DFT results

Crystal & Symmetry & System & Functional & Result \\
\hline
Ag$_{2}$ZrCl$_{6}$ & R$\bar{3}$, No. 148 & (0001) surface, 5.8 Å film & DFT-PBEsol & CBM depth below vacuum 4.61 eV \\
Cs$_{2}$TeCl$_{4}$I$_{2}$ & I4/mmm, No. 139 & (101) surface, 12.5 Å film & DFT (r2SCAN) & VBM depth below vacuum 5.98 eV \\
La$_{5}$AlSe$_{4}$ & I4/m, No. 87 & - & r2SCAN+rVV10 & unscreened plasma energy of the conduction electrons 2.97 eV; lowest principal unscreened plasma frequency 2.73 eV; position of the lowest plasmon resonance 11.51 eV; solar absorptance α$_{s}$ (opaque) 57 %; daylight transmission at 10 nm thickness 53 %; hyperbolic bandwidth 0.00 eV \\
HfTaN$_{2}$ & Pbcm, No. 57 & - & DFT (r2SCAN) & Fermi velocity (RMS average) 4.82 10⁵ m/s; plasma frequency ω$_{p}$ along a 1.82 eV; Drude plasma frequency for E ∥ b 3.58 eV; c-axis plasma frequency 5.41 eV \\
rhombohedral LaAlO$_{3}$ & R$\bar{3}$c, No. 167 & $\mathrm{F_{O}}$ & hybrid DFT (HSE06) & magnetic moment (q = +1) 0 μB \\
CuZnAl & Imm2 & - & DFT (r2SCAN) & hyperbolic bandwidth 0.00 eV; ⟨ε$_{2}$^inter⟩ (800–2500 nm) 67 \\
R-3m LaCuO2(01-12) on P-3m1 BaMg2P2(0001) & - & - & r2SCAN+rVV10 with HSE06 band edges & valence band offset of the film with respect to the substrate -1.76 eV; conduction band offset of the film with respect to the substrate 0.30 eV \\
Ag$_{6}$Si$_{2}$O$_{7}$ & C2/m, No. 12 & - & DFT (r2SCAN) & average Bader volume per Ag atom 19.0 Å³; average Bader volume per Si atom 2.8 Å³; average Bader volume per O atom 13.4 Å³ \\
Ga$_{2}$MoO$_{4}$(SeO$_{3}$)$_{2}$ & Pnma, No. 62 & - & DFT (r2SCAN) & root-mean-square displacement of gallium atoms along a at 298 K 0.083 Å; √⟨u_b²⟩ of Ga at 298 K 0.066 Å; rms displacement of Ga along c at 298 K 0.090 Å; root-mean-square displacement of molybdenum atoms along a at 298 K 0.081 Å; √⟨u_b²⟩ of Mo at 298 K 0.092 Å; rms displacement of Mo along c at 298 K 0.083 Å \\
NaNbAs$_{2}$O$_{7}$ & P1, No. 1 & - & DFT (r2SCAN) & energy offset between the first and second valence bands 0.52 eV \\
Ca(N2H4)2(BH4)2 & C2/m & - & r2SCAN+rVV10 & electron effective mass m* 0.88 m_0 \\
Ag$_{4}$Au$_{2}$In & C2/m, No. 12 & - & DFT (r2SCAN) & ε$_{1}$ at 633 nm -13; optical dielectric constant (imaginary part, 633 nm) 12 \\
Sc5MnIr6 & Immm & - & r2SCAN with spin–orbit coupling & magnetic hardness parameter κ 1.86; theoretical limit of the magnetic energy product (BH)_max 15 kJ/m³; magnetic polarization J (spin only) 0.28 T \\
LaCo$_{4}$Al & Cmmm, No. 65 & - & DFT (r2SCAN) & d(log moment)/d(log volume) 0.73; B 113 GPa \\
NaGdSe$_{2}$ & R$\bar{3}$m, No. 166 & $\mathrm{S_{Se}}$, 7.14% S & DFT-PBEsol & lattice constant a 4.121 Å; c 20.56 Å; average nearest-neighbor distance at the 6-coordinate dopant site 2.886 Å; relative change in volume per atom -0.823 % \\
herzenbergite (SnS) & - & $\mathrm{Li_{Sn}}$, in the growth that favours it most & r2SCAN+rVV10 with HSE06 band edges & E$_{form}$ at the VBM (q = 0) 0.99 eV; E$_{form}$ at the VBM (q = -1) 0.99 eV \\